| compound | symmetry | case | functional | result |
|---|---|---|---|---|
| rock-salt YBi | Fm3̄m | - | HSE06 + SOC | undoped Seebeck coefficient with scattering by density of states (300 K) -1 μV/K; undoped Seebeck coefficient with scattering by density of states (600 K) -2 μV/K; undoped Seebeck coefficient with scattering by density of states (900 K) -3 μV/K |
| At | Cmce | two-dimensional (2D) nanosheet, 3 monolayers | rVV10 | surface electron affinity 5.20 eV |